Calculated properties

| formula | symmetry | case | method | result |
|---|---|---|---|---|
| KCuZrSe3 | Cmcm | Mg on Cu's site, in the growth that favours it most | r²SCAN with HSE06 band edges | formation energy with Fermi level in mid gap 0.24 eV |
| Ga2RbP5O16 | Pc, No. 7 | - | r2SCAN | electron mass (along b) 0.48 m_e; electron mass (at 6° from a) 0.53 m_e; electron mass (at 6° from the normal to the ab plane) 0.56 m_e |
| Mn2Co4SiAs | P4/mmm | (001) surface | r2SCAN | surface energy 2.0 J/m2 |
| SrCa3Zn8 | P3m1 | - | r2SCAN | plasma frequency 4.25 eV; rms Fermi velocity 5.67 ×10⁵ m/s; resistivity times mean free path 16.5 ×10⁻¹⁶ Ω m²; lowest plasma frequency 3.55 eV; highest plasma frequency 4.57 eV; resistivity times mean free path along best axis 15.2 ×10⁻¹⁶ Ω m² |
| Fe11Ba2Ge2O22 | P-3m1, No. 164 | - | HSE06 | sizes of the largest moments within atomic spheres (Fe) 4.01 μB; sizes of the largest moments within atomic spheres (O) 0.20 μB |
| Ta2InC | P63/mmc | - | r2SCAN | plasma frequency 4.51 eV; rms Fermi velocity 5.51 ×10⁵ m/s; resistivity times mean free path 14.6 ×10⁻¹⁶ Ω m²; lowest plasma frequency 3.09 eV; highest plasma frequency 5.07 eV; resistivity times mean free path along best axis 11.9 ×10⁻¹⁶ Ω m² |
| Co3Fe4 | R-3m, No. 166 | - | r2SCAN | electrons per atom (filled shells, Fe 3d) 6.7; band centre from the Fermi level (filled shells, Fe 3d) -3.10 eV; electrons per atom (filled shells, Co 3d) 7.8; band centre from the Fermi level (filled shells, Co 3d) -2.91 eV |
| ZnBeSe2 | Pmc21 | - | r2SCAN | electron mass (along c) 0.21 m_e; electron mass (along b) 0.27 m_e; electron mass (along a) 0.32 m_e |